{"compound": "K2Hg(TeO3)2", "space_group": "P-1, #2", "method": "DFT-r2SCAN", "unit cell volume [Å³]": 201.3, "number of atoms in the cell": 11, "volume per atom [Å³]": 18.30}
{"compound": "Ti2TaMoGeSi", "space_group": "Pm", "method": "DFT-PBEsol", "unit cell volume [Å³]": 182.2, "number of atoms in the cell": 12}
{"compound": "Sb", "space_group": "Pm-3m", "method": "rev-vdW-DF2", "unit cell volume [Å³]": 29.85, "number of atoms in the cell": 1}
{"compound": "Cs2LiAgF6", "space_group": "P-3m1, #164", "method": "DFT-r2SCAN", "unit cell volume [Å³]": 178.4, "number of formula units Z": 1}
{"compound": "HfRu2Sb2", "space_group": "I4/mmm, #139", "method": "DFT (LDA)", "unit cell volume (10 atoms) [Å³]": 190.4}
{"compound": "Mg4Ga4P3N", "space_group": "I4mm, #107", "method": "PET-OMAD-S (machine-learned potential)", "unit cell volume (Z = 2) [Å³]": 421.5, "volume per atom [Å³]": 17.56}
{"compound": "TaGe", "space_group": "Fm-3m, #225", "method": "DFT-HSE06", "unit cell volume [Å³]": 142.0, "number of formula units Z": 4}
{"compound": "Na5Fe3O8", "space_group": "P4_32_12, #96", "method": "r2SCAN+U", "unit cell volume (64 atoms) [Å³]": 688.6}
{"compound": "Y3In3Si", "space_group": "Imm2, #44", "method": "PET-OMat-S (machine-learned potential)", "unit cell volume [Å³]": 363.2, "number of atoms in the cell": 14, "volume per atom [Å³]": 25.94}
{"compound": "KF2", "space_group": "R-3m, #166", "method": "WC", "unit cell volume (hexagonal axes) [Å³]": 371.9, "number of formula units Z": 6}
{"compound": "2H-silver nickelate", "space_group": "P6_3/mmc, #194", "method": "LDA+U", "unit cell volume [Å³]": 84.46, "number of atoms in the cell": 8, "volume per atom [Å³]": 10.56}
{"compound": "Ca2Au", "space_group": "Cmce, #64", "method": "rev-vdW-DF2", "unit cell volume [Å³]": 396.6, "number of atoms in the cell": 12}